Computed values

formula; space group; method; electron DOS mass mde [mₑ]; NC (300 K) [cm^-3]; energy separation to the next conduction band of the same spin [eV]; hole effective mass mh* [mₑ]; density-of-states mass md* for holes [mₑ]; effective valence band density of states (300 K) [cm^-3]
CaCoF5; No. 14; r²SCAN+U; 31; 4.2e+21; 0.00; 30; 18; 1.9e+21
ZnNpO4; No. 65; r2SCAN meta-GGA; 4.7; 2.6e+20; 0.09; 28; 18; 2e+21